Computed values

crystal & symmetry & theory & result \\
\hline
Ti5Ta2Pd & Fmm2 & r²SCAN & volume of the unit cell (32 atoms) 537.0 Å³; volume per atom 16.78 Å³ \\
NiMgZn$_2$ & P4/mmm & PET-OMat-S (machine-learned potential) & volume of the unit cell (4 atoms) 58.35 Å³ \\
PCl$_4$ & Cm & r²SCAN+D4 & unit cell volume 556.6 Å³; number of formula units Z 4 \\
Ta$_2$CO & P3m1 & AM05 & cell volume (4 atoms) 53.42 Å³ \\